Calculated properties

Crystal & Space group & Method & Result \\
\hline
Ta$_{3}$VMn$_{2}$ intermetallic & P4/mmm, no. 123 & DFT-r2SCAN & Ta 5d contribution to N(E$_{F}$) in states per eV per Ta atom 0.29; V 3d contribution to N(E$_{F}$) in states per eV per V atom 0.99; Mn 3d contribution to N(E$_{F}$) in states per eV per Mn atom 0.34 \\
ordered LaIn$_{1.5}$Ga$_{0.5}$ & Fmmm, no. 69 & DFT-r2SCAN & La 5d contribution to N(E$_{F}$) in states per eV per La atom 0.88; La 4f contribution to N(E$_{F}$) in states per eV per La atom 0.061; In 5s contribution to N(E$_{F}$) in states per eV per In atom 0.013; In 5p contribution to N(E$_{F}$) in states per eV per In atom 0.20; Ga 4s contribution to N(E$_{F}$) in states per eV per Ga atom 0.012; Ga 4p contribution to N(E$_{F}$) in states per eV per Ga atom 0.20 \\